First-principles data

r2SCAN with HSE06 band edges gives Al on Zn's site in La3ZnAlS7 [P63] a trap level E_t − E_v (+1/0) of 2.24 eV, a donor ionization energy (+1/0) of 1.07 eV, an acceptor ionization energy (0/-1) of 2.61 eV and a trap depth E_c − E_t (0/-1) of 0.70 eV.
r2SCAN with HSE06 band edges gives a substitutional fluorine impurity at the oxygen site (F_O) in monoclinic silica (SiO₂) [Cc] (on the 4a site, fractional coordinates 0.44, 0.44, 0.02) a trap level E_t − E_v (+1/0) of 4.82 eV, a donor ionization energy (+1/0) of 2.67 eV, an acceptor ionization energy (0/-1) of 5.08 eV and a trap depth E_c − E_t (0/-1) of 2.41 eV.
HSE predicts that interstitial H in Al2Mo3O12 [Pbcn] has a trap level E_t − E_v (+1/0) of 3.75 eV, a donor ionization energy (+1/0) of 1.54 eV, an acceptor ionization energy (0/-1) of 5.12 eV and a trap depth E_c − E_t (0/-1) of 0.17 eV.
HSE predicts that a substitutional nickel impurity at the mercury site (Ni_Hg) in cinnabar (mercury sulfide) [P3₂21] has an acceptor ionization energy (0/-1) of 1.89 eV and a trap depth E_c − E_t (0/-1) of 0.41 eV.
HSE gives a substitutional zirconium impurity at the hafnium site (Zr_Hf) in amorphous Hf₀.₁₈₁₈Si₀.₁₈₁₈N₀.₁₈₁₈O₀.₄₅₄₅ (arithmetic mean over sites) (remark: this method failed its lab check in oxides; a learned potential made the glass) an acceptor ionization energy (0/-1) of 3.82 eV and a trap depth E_c − E_t (0/-1) of 0.57 eV.
HSE gives a substitutional aluminum impurity at the zinc site (Al_Zn) in orthorhombic copper zinc germanium sulfide (remark: further charges may be stable) a trap level E_t − E_v (+1/-1) of 1.61 eV and a trap depth E_c − E_t (+1/-1) of 0.16 eV.
HSE gives a native oxygen interstitial (Oᵢ) in baddeleyite (zirconia) a trap level E_t − E_v (+2/0) of 0.97 eV, a trap depth E_c − E_t (+2/0) of 4.24 eV, a trap level E_t − E_v (0/-2) of 2.48 eV and a trap depth E_c − E_t (0/-2) of 2.73 eV.
r2SCAN+rVV10 with HSE06 band edges predicts that a substitutional fluorine impurity at the sulfur site (F_S) in orthorhombic Cd₂MgSe₂S [Cmc2₁] (remark: further charges may be stable) has a trap level E_t − E_v (+1/-1) of 1.98 eV and a trap depth E_c − E_t (+1/-1) of 0.49 eV.